First-principles data

* Fe2Co3Ni3 [P-4m2]: vdW-DF-cx cell volume (8 atoms) 84.95 Å³
* rock-salt MgSe [Fm3̄m, #225]: PBEsol+D3(BJ) volume of the unit cell 159.1 Å³, number of formula units Z 4
* Fe₃Mo₃Ge₂ [R32, #155]: PET-OMat-S (machine-learned potential) unit-cell volume (hexagonal axes) 324.2 Å³, number of formula units Z 3
* MgHfAs₂ [I4₁/amd, #141]: r²SCAN cell volume (16 atoms) 327.5 Å³